Computed values

Zr4TaZn3 in P4/mmm by DFT-r2SCAN => net magnetic moment 0.00 μB/atom
M-dysprosium niobate by DFT-r2SCAN => rms displacement along one axis at 0 K (Dy) 0.030 Å, rms displacement along one axis at 0 K (Nb) 0.032 Å, rms displacement along one axis at 0 K (O) 0.056 Å
Ta3VIr4 in P2/m by DFT-r2SCAN => elastic constant (C44) 94.8 GPa, elastic constant (C55) 138 GPa, elastic constant (C66) 119 GPa, elastic constant (C15) 1.5 GPa, elastic constant (C25) 33.8 GPa, elastic constant (C35) -4.6 GPa
cubic VH2(111)/orthorhombic Sr2Ge(001) by r²SCAN+rVV10 with HSE06 band edges (remark: this method failed a lab check: a barrier's change between two metals on one substrate) => electron barrier 0.37 eV, hole barrier 0.41 eV
Pd3Pt3Al2 in Pmmm by DFT-r2SCAN => interband ε2 (0.5 eV) 33, interband ε2 (0.75 eV) 32, interband ε2 (1 eV) 30, interband ε2 (1.25 eV) 23, interband ε2 (1.5 eV) 26, interband ε2 (2 eV) 35
CaY3Mg4 in P4/mmm by DFT-r2SCAN => states at the Fermi level per eV per atom of its element (Ca 3d) 0.53, states at the Fermi level per eV per atom of its element (Y 4d) 1.17
MnAs2O7 in P21 by r²SCAN+U => net magnetic moment 0.00 μB/atom
beta-gallium oxide by DFT-HSE06 (remark: of the electrons alone, at long wavelengths) => refractive index 1.89, birefringence 0.0369; vs experiment: refractive index = 1.89 (β)
ordered RbTe0.5S0.5 in Pnma by r²SCAN+rVV10 => mean electron effective mass 1.40 m_e
ErBi2O4Br in P4/mmm by DFT-HSE06 => electronic permittivity 5.12, refractive index 2.26, birefringence 0.151, reflectance below the gap 0.150, electronic polarisability 19.0 Å³ per formula unit
LaNiRhSnAs in P4/nmm by DFT-r2SCAN => bulk modulus 115 GPa
LaAmS3 in Pnma by DFT-r2SCAN => magnetisation 0.58 T, spin polarisation at Fermi level 100 %
Ca3MgPAsI2 in Pm by DFT-r2SCAN => volume 29.5 Å³/atom
hexagonal Si3N4(10-10) on top of hexagonal BN(0001) by r²SCAN+rVV10 with HSE06 band edges => valence offset (film less substrate) 0.474 eV, conduction offset (film less substrate) 0.748 eV
ZnInGaTe4 in I-4 by DFT-r2SCAN => lowest optical phonon at the zone centre (negative if imaginary) 54.56 cm⁻¹
InIrSe3 in R-3, p-type transport by r²SCAN + spin-orbit coupling (remark: The undoped crystal's own electrons and holes change the coefficient by 10 μV/K or more up to 10¹⁸ per cm³ at 300 K, up to 10²⁰ at 600 K and up to 10²⁰ at 900 K, and the second set's often at heavier doping and lower temperature too. Those values, of which some even have their sign reversed, hang on the gap, and on giving electrons and holes the same relaxation time. r2SCAN usually makes a gap too narrow. HSE06 gives these bands a gap of 0.73 eV) => highest power factor over relaxation time (300 K) 28 ×10¹⁰ W/(m K² s), highest power factor over relaxation time (600 K) 37 ×10¹⁰ W/(m K² s), highest power factor over relaxation time (900 K) 36 ×10¹⁰ W/(m K² s)
PrSmAl2O6 in R32, H at an interstitial site by DFT-r2SCAN (remark: 4f moments left out) => binding energy of one added H atom -3.69 eV, volume that one added H atom takes up 5.2 Å³, change of the cell's net moment with one H atom added 0.00 μB
KAgPaSe3 in Cmcm by DFT-HSE06 => calculated band gap 2.40 eV
Na2Ni3 in C2/m by DFT (LDA) => net magnetic moment 0.17 μB/atom
Ga5AlAs3Sb3 in Pm by r²SCAN0 (remark: doubtful) => calculated widest gap near the Fermi level 1.060 eV, calculated gap between filled and empty levels 1.060 eV
VMoPd4 in Pmmm by DFT-r2SCAN => bulk modulus 208 GPa
Y4IrGe8 in Pmm2 by DFT-r2SCAN => states at the Fermi level per eV per atom of its element (Y 4d) 0.41, states at the Fermi level per eV per atom of its element (Ir 5d) 0.49, states at the Fermi level per eV per atom of its element (Ge 4s) 0.021, states at the Fermi level per eV per atom of its element (Ge 4p) 0.27
Ga3AlNAs3 in Pm, under biaxial strain of +1% in the (001) plane by DFT-r2SCAN (remark: without LO-TO splitting) => highest zone-center phonon frequency 506 cm-1
silicon disulfide in C2221 by DFT-HSE06 => calculated smallest direct gap 3.772 eV